With r²SCAN with HSE06 band edges, we obtain for Mn on W's site in YWN3 (P21/m) (remark: further charges may be stable) a zero phonon line (electron capture at charge 0) of 1.28 eV, a relaxation energy (electron capture at charge 0) of 0.63 eV, a mean phonon energy (electron capture at charge 0) of 82 meV, a lower bound on the Huang Rhys factor (electron capture at charge 0) of 7.7 and an emission peak if radiative (electron capture at charge 0) of 0.65 eV.

With r²SCAN+rVV10 with HSE06 band edges, we obtain for N replacing Se (N_Se) in ZnIn2Se2S2 (P1) (on the 1a site, fractional coordinates 0.13, 0.64, 0.73) a zero phonon line (electron capture at charge 0) of 1.15 eV, a relaxation energy (electron capture at charge 0) of 0.50 eV, a mean phonon energy (electron capture at charge 0) of 27 meV, a lower bound on the Huang Rhys factor (electron capture at charge 0) of 18.5, a classical barrier to nonradiative capture (electron capture at charge 0) of 0.21 eV and an emission peak if radiative (electron capture at charge 0) of 0.65 eV.